DFT results

Si7C (space group Pmm2, no. 25), -0.8% [100] uniaxial strain by r2SCAN meta-GGA → lattice parameter a 3.606 Å, b-axis lattice constant 7.358 Å, lattice constant c 5.179 Å, theoretical density 2.521 g/cc, mean nearest-neighbour (NN) spacing 2.135 Å, minimum first-shell distance around Si 1.936 Å
γ-Ni, substitutional tungsten dopant (WNi), with 3.7% tungsten by DFT (PBEsol) → lattice parameter a 3.482 Å, average bond length at the dopant site (12 nearest neighbors) 2.471 Å, change in average atomic volume 1.687 %
Heusler Ru2TiSn (space group Fm-3m, no. 225) by revPBE+D3 → lattice parameter a 6.198 Å
ScHfIrCu (space group F-43m), Mo substituting for Hf, 1 in 8 by r2SCAN meta-GGA → lattice parameter a 6.449 Å, average bond length at the dopant site (8 nearest neighbors) 2.753 Å, change in average atomic volume -1.086 %